Computed values

1. Ba₂SrCu₃As₃ (R32, #155), R32 chemical order, 58% hetero-pairs: HSE12s (remark: doubtful: it includes the strain energy of another functional's geometry) energy relative to the R32 order with 67% unlike pairs -1.378 meV/atom